First-principles data

When GaGeCO6 (Cmce) is calculated with r²SCAN+rVV10, the volume of the conventional unit cell is 1716 Å³ and the number of atoms in the cell is 144.

We ran r²SCAN-L on Tl2S (P-3m1) and found that its volume of the conventional unit cell (Z = 1) is 98.77 Å³ and its volume per atom is 32.92 Å³.

When zircon-type BTaO4 is calculated with r2SCAN, the volume of the conventional unit cell is 212.3 Å³, the number of formula units Z is 4 and the volume per atom is 8.845 Å³.

We ran PBEsol on InGa3Al2N6 (P-4m2) and found that its volume of the conventional unit cell (Z = 1) is 140.1 Å³.

When Zr6Al2GaC3 (C2/m) is calculated with HSE06, the volume of the conventional unit cell is 409.1 Å³ and the number of atoms in the cell is 24.

We ran r²SCAN+rVV10 on CaRuB (P4/nmm) and found that its volume of the conventional unit cell is 126.3 Å³ and its number of formula units Z is 2.

We ran r2SCAN on PaHfCo2 (I4/mmm) and found that its volume of the conventional unit cell is 139.4 Å³ and its number of atoms in the cell is 8.

When BeNi (R-3m) is calculated with r2SCAN, the volume of the conventional unit cell (hexagonal axes) is 52.08 Å³, the number of atoms in the cell is 6 and the volume per atom is 8.680 Å³.